Zn3BeS2Se2 [No. 35], (001) plane strained biaxially by -1% by DFT (r2SCAN) -> d_max from Be to its first coordination shell 2.253 Å, ε_zz (z normal to the (001) plane) 1.075 %